Computed values

Task: estimate the r2SCAN result for Sc2In3 [Fdd2].
Answer: C44 38.0 GPa, C55 41.1 GPa and C66 18.7 GPa

Task: estimate the r²SCAN+rVV10 result for La5YBi6 [C2/m].
Answer: C11 93.3 GPa, C12 27.9 GPa, C13 40.5 GPa, C22 93.7 GPa, C23 40.7 GPa and C33 80.6 GPa

Q: What does r2SCAN give for CoCr2Se4 [C2/m]?
A: The C46 is 2.5 GPa.

Task: estimate the r2SCAN result for Li6Be3(BO3)4 [P-1].
Answer: C24 -25.1 GPa, C25 -2.6 GPa, C26 3.2 GPa, C34 -52.2 GPa, C35 1.7 GPa and C36 -0.8 GPa

Q: What does r2SCAN give for CaAg2GaF8 [P2/m]?
A: The C11 is 24.9 GPa, the C12 is 22.3 GPa, the C13 is 24.0 GPa, the C22 is 131 GPa, the C23 is 26.8 GPa and the C33 is 47.7 GPa.

Q: What does r2SCAN give for Au3Zn2Al2 [C2/m]?
A: The C46 is -11.8 GPa.

Q: What does r²SCAN+U give for hexagonal SrNiO3 (remark: elastically unstable)?
A: The C11 is 193 GPa, the C12 is 63.1 GPa, the C13 is 40.6 GPa, the C33 is 290 GPa and the C44 is -14.9 GPa.

Q: What does r2SCAN give for SrSn(PO4)2 [C2/c]?
A: The C11 is 97.0 GPa, the C12 is 52.9 GPa, the C13 is 31.6 GPa, the C22 is 205 GPa, the C23 is 66.1 GPa and the C33 is 134 GPa.

Task: estimate the r²SCAN+rVV10 result for Al2P2Se6 [R3].
Answer: C15 -0.7 GPa

Q: What does r2SCAN give for Y6SiS5 [C2/m]?
A: The C44 is 75.7 GPa, the C55 is 75.9 GPa, the C66 is 57.1 GPa, the C15 is -25.7 GPa, the C25 is 25.0 GPa and the C35 is 0.2 GPa.

Task: estimate the r2SCAN result for Sr2MnPt2 [Immm].
Answer: C11 128 GPa, C12 58.9 GPa, C13 41.2 GPa, C22 113 GPa, C23 38.8 GPa and C33 103 GPa

Task: estimate the r2SCAN result for MgNiRuGe [F-43m].
Answer: C11 227 GPa, C12 143 GPa and C44 84.0 GPa

Q: What does r2SCAN give for Y3PtIn3Si2 [P-62m]?
A: The C11 is 131 GPa, the C12 is 71.5 GPa, the C13 is 60.3 GPa, the C33 is 160 GPa and the C44 is 70.5 GPa.

Q: What does r2SCAN give for Cs2Ti(IO3)6 [R-3]?
A: The C15 is 3.7 GPa.

Task: estimate the r2SCAN result for Ba2MgTaO6 [Fm-3m].
Answer: C11 206 GPa, C12 88.0 GPa and C44 73.9 GPa

Q: What does r2SCAN give for Ba2OsH6 [Fm-3m]?
A: The C11 is 85.0 GPa, the C12 is 26.6 GPa and the C44 is 17.6 GPa.